First-principles data

[r2SCAN+D3(BJ)] In2Ga4Te3SSe2 in Cm: mean nearest-neighbour (NN) distance of tellurium for a coordination number of 3 = 2.705 angstrom, mean nearest-neighbour (NN) distance of sulfur for a coordination number of 3 = 2.468 angstrom